Calculated properties

Task: estimate the PBEsol result for Cr4Al11 (P-1, No. 2).
Answer: maximum first-shell Al–neighbour separation r_max 3.221 Å